Simulation summary

V2Fe3Ge2 (vanadium iron germanide) (R3m) by r²SCAN → vibrational entropy (50 K) 4.9 J/(mol K), vibrational entropy (100 K) 32.9 J/(mol K), vibrational entropy (200 K) 105.7 J/(mol K), vibrational entropy (298 K) 163.8 J/(mol K), vibrational entropy (600 K) 278.6 J/(mol K), vibrational entropy (1000 K) 366.1 J/(mol K)
Sr3MgPtO6 (R-3c) by r²SCAN → vibrational entropy (50 K) 14 J/(mol K), vibrational entropy (100 K) 60 J/(mol K), vibrational entropy (200 K) 162 J/(mol K), vibrational entropy (298 K) 243 J/(mol K), vibrational entropy (600 K) 415 J/(mol K), vibrational entropy (1000 K) 550 J/(mol K)
TiAl3-type Pd3In (I4/mmm) by r²SCAN → vibrational entropy (50 K) 18.8 J/(mol K), vibrational entropy (100 K) 58.8 J/(mol K), vibrational entropy (200 K) 117.6 J/(mol K), vibrational entropy (298 K) 155.2 J/(mol K), vibrational entropy (600 K) 224.0 J/(mol K), vibrational entropy (1000 K) 274.4 J/(mol K)
wollastonite (CaSiO3) (P-1) by r²SCAN → vibrational entropy (50 K) 3.5 J/(mol K), vibrational entropy (100 K) 17.5 J/(mol K), vibrational entropy (200 K) 51.5 J/(mol K), vibrational entropy (298 K) 81.5 J/(mol K), vibrational entropy (600 K) 150.5 J/(mol K), vibrational entropy (1000 K) 209.0 J/(mol K); vs observed: standard entropy 82 J/(mol K) (wollastonite, 298.15 K, calorimetry)
ordered Ga0.5Al0.5O (R-3m) by r²SCAN → vibrational entropy (50 K) 1.8 J/(mol K), vibrational entropy (100 K) 7.4 J/(mol K), vibrational entropy (200 K) 20.4 J/(mol K), vibrational entropy (298 K) 33.0 J/(mol K), vibrational entropy (600 K) 61.8 J/(mol K), vibrational entropy (1000 K) 85.8 J/(mol K)
Ba6PtTi5O18 (barium platinum titanium oxide) (P3m1) by r²SCAN → vibrational entropy (50 K) 51 J/(mol K), vibrational entropy (100 K) 183 J/(mol K), vibrational entropy (200 K) 447 J/(mol K), vibrational entropy (298 K) 666 J/(mol K), vibrational entropy (600 K) 1128 J/(mol K), vibrational entropy (1000 K) 1497 J/(mol K)
CuInF5 (copper indium fluoride) (C2/c) by r²SCAN → vibrational entropy (50 K) 17.5 J/(mol K), vibrational entropy (100 K) 55.3 J/(mol K), vibrational entropy (200 K) 127.4 J/(mol K), vibrational entropy (298 K) 183.4 J/(mol K), vibrational entropy (600 K) 294.7 J/(mol K), vibrational entropy (1000 K) 381.5 J/(mol K)
CuZn2GaSe4 (copper zinc gallium selenide) (R3m) by r²SCAN → vibrational entropy (50 K) 49.6 J/(mol K), vibrational entropy (100 K) 124.0 J/(mol K), vibrational entropy (200 K) 236.8 J/(mol K), vibrational entropy (298 K) 311.2 J/(mol K), vibrational entropy (600 K) 447.2 J/(mol K), vibrational entropy (1000 K) 548.0 J/(mol K)
Sc3Ga5O12 (Ia-3d) by r²SCAN → vibrational entropy (50 K) 14 J/(mol K), vibrational entropy (100 K) 74 J/(mol K), vibrational entropy (200 K) 224 J/(mol K), vibrational entropy (298 K) 358 J/(mol K), vibrational entropy (600 K) 654 J/(mol K), vibrational entropy (1000 K) 894 J/(mol K)
chromium diselenide (CrSe2) (R3m) by r2SCAN+rVV10 → vibrational entropy (50 K) 8.1 J/(mol K), vibrational entropy (100 K) 29.1 J/(mol K), vibrational entropy (200 K) 66.6 J/(mol K), vibrational entropy (298 K) 93.0 J/(mol K), vibrational entropy (600 K) 143.4 J/(mol K), vibrational entropy (1000 K) 180.9 J/(mol K)
Mg2ScTaO6 (R3) by r²SCAN → vibrational entropy (50 K) 6 J/(mol K), vibrational entropy (100 K) 29 J/(mol K), vibrational entropy (200 K) 98 J/(mol K), vibrational entropy (298 K) 163 J/(mol K), vibrational entropy (600 K) 311 J/(mol K), vibrational entropy (1000 K) 432 J/(mol K)
Sr2CrO3Br (P4/nmm) by r2SCAN+U+rVV10 → vibrational entropy (50 K) 14.7 J/(mol K), vibrational entropy (100 K) 53.2 J/(mol K), vibrational entropy (200 K) 125.3 J/(mol K), vibrational entropy (298 K) 180.6 J/(mol K), vibrational entropy (600 K) 291.2 J/(mol K), vibrational entropy (1000 K) 378.0 J/(mol K)